Simulation summary

1. VTe$_2$/SnS$_2$ monolayer contact: r²SCAN+rVV10 energy per unit area to separate the interface into unrelaxed slabs 0.276 J/m^2, out-of-plane spacing between the 2D layer and the electrode 3.396 Å, contact work function 4.825 eV, vacuum level shift on adding the 2D layer 0.375 eV